{"compound": "body-centered cubic nickel", "method": "WC", "volume of the conventional unit cell [Å³]": 20.98, "number of atoms in the cell": 2}
{"compound": "orthorhombic Mo3B4", "space_group": "Immm", "method": "r2SCAN", "volume of the conventional unit cell [Å³]": 134.4, "number of atoms in the cell": 14, "volume per atom [Å³]": 9.600}